Simulation summary

Al4GeS4 [Pa-3, cubic] by r2SCAN with spin–orbit coupling => valence-band split-off energy 0.10 eV, valence-band spin splitting 0.00 meV, valence-band linear Rashba/Dresselhaus spin-splitting coefficient 0.00 eV Å, SOC-induced conduction-band spin splitting 0.00 meV, coefficient α of the linear-in-k spin splitting in the conduction band 0.00 eV Å
SiB20P20 [P1, triclinic] by r²SCAN => mass per unit volume 2.95 g cm⁻³, formation energy with respect to competing phases 22 meV atom⁻¹, cohesive energy E_c 5.24 eV/atom
sodium orthoniobate [P2/c, monoclinic] by r²SCAN => m*_DOS (electrons) 6.9 m_0, CB effective density of states at 300 K 4.5e+20 cm⁻³, gap to the next-higher conduction band 0.00 eV, hole effective mass m_h* 4.6 m_0, m_h* (DOS) 9.1 m_0, effective density of states in the valence band at 300 K 6.9e+20 cm⁻³
TaMoIr2 [I-4m2, tetragonal], constrained to the TaFeIr2 lattice by r2SCAN+rVV10 => N(E) within ~0.2 eV of E_F 0.763 states/eV per atom, ⟨v_F⟩ 4.277 10⁵ m/s
Cs3TlPu2Cl9 [C2/m, monoclinic] by r2SCAN+rVV10 => Pu–Cl nearest-neighbor distance 2.71 Å, Tl–Cl nearest-neighbor distance 2.97 Å, Cs–Cl nearest-neighbor distance 3.44 Å
AgCuHg2F8 [P-1, triclinic] by r²SCAN => hull distance 35 meV atom⁻¹, cohesive energy E_c 2.80 eV/atom, mass per unit volume 7.27 g cm⁻³, spin-orbit-corrected formation energy per atom -1.559 eV/atom
rhombohedral phosphorus by r2SCAN+rVV10 => principal EFG component V_zz at the P site -2.84 ×10²¹ V/m², electric field gradient asymmetry η at the phosphorus nucleus 0.00
Bi2Cu4O5 [Pnna] by r²SCAN => atomic volume 14 Å³/atom